Computed values

1. Mg2TeI2 (R-3m): r²SCAN+rVV10 mean atomic volume 31.0 Å3/atom
2. orthorhombic SrMgPdSn₂ (F222, #22): HISS mean atomic volume 24.9 Å3/atom